Simulation summary

Formula; Symmetry; Method; Result
Ir₃CoNb₂; C2/m; PET-OMat-S (machine-learned potential); "cell volume 183.6 Å³; number of formula units Z 2"
Pb3SSe2; P21/m; PBEsol; "cell volume (Z = 2) 329.9 Å³; volume per atom 27.49 Å³"